Calculated properties

PBEsol run on Ge2S3Se (P1, triclinic) finished: static dielectric constant κ = 10
PBEsol run on rutile germanium dioxide(001) surface, 7.2 Å film finished: surface energy per unit area = 2.4 J m⁻²
r²SCAN run on YLi9 (P4/mmm, tetragonal) finished: maximum zone-center phonon frequency without the nonanalytic correction = 346 1/cm, min. optical phonon freq. = 60 1/cm, frequency ω for in-phase motion of yttrium and its periodic copies = 80 1/cm
r2SCAN+rVV10 run on Cs2HfP2 (Ibam) finished: static dielectric constant κ = 11
PBE run on TiZrC (R3m, rhombohedral) finished: DOS near EF (about ±0.2 eV) = 0.565 states/eV per atom, ⟨vF⟩ = 3.160 10⁵ m/s
PBE run on Zr2LiCsS4 (R-3m, rhombohedral) finished: magnetic moment per atom = 0.0 μB/atom
PBE+D3(BJ) run on TiSSe (P3m1), sheet, 1 layer finished: cleavage energy Ecl = 0.5 J m⁻²
r2SCAN+rVV10 run on AlLi2NaF6 (R3, rhombohedral) finished: crystallographic density Dx = 3.01 g/cm^3, formation energy with respect to competing phases = 30 meV atom⁻¹, cohesive energy = 4.80 eV per atom